Calculated properties

rhombohedral B3 O9 Sr3 V1 (R-3, #148) by r2SCAN+U -> principal EFG component Vzz at the Sr site -5.37 ×10²¹ V/m², EFG asymmetry (Sr) 0.30, Sr NQCC (absolute value) 39.6 MHz, highest nuclear quadrupole resonance frequency of strontium 6.55 MHz, principal EFG component Vzz at the B site 2.72 ×10²¹ V/m², EFG asymmetry (B) 0.17
monoclinic Na2 O7 P2 Pd1 (C2/c, #15), Pd vacancy (V_Pd) by r2SCAN with HSE06 band edges (remark: further charges may be stable) -> charge-state transition level (-/2-) referenced to the VBM 2.23 eV, charge-state transition level (-/2-) under the CBM 1.47 eV
rhombohedral Li1 Mo1 N2 (R3m, #160) by r²SCAN -> crystal density 5.65 g/cm^3, crystal binding energy relative to isolated atoms 4.82 eV per atom, D(EF) 0.59 per eV per atom
tetragonal Au1 Ni2 Sc1 (P4/mmm, #123) by HSE (remark: doubtful) -> DOS near EF (about ±0.4 eV) 0.251 states/eV per atom
orthorhombic Ag5 Pd1 (Cmmm, #65), (100) plane strained biaxially by +1.6% by optB88-vdW -> DOS near EF (about ±0.2 eV) 0.267 states/eV per atom
B3O3N (P63/mmc) by derived from diffusion Monte Carlo on cohesion (with LDA's fixed nodes) and from the RPA on formation and cohesion (on r2SCAN's orbitals) -> RPA underestimate of E_coh 0.36 eV per atom
tetragonal Nb5 Se4 (I4/m, #87), (310) surface plane, outermost layer Se, subsurface Nb, Se and Nb by r²SCAN -> specific surface energy 0.68 J m⁻²
monoclinic Ce2 K3 S6 Sr1 (C2/m, #12) by r2SCAN+rVV10 -> net spin moment 0.00 μB per atom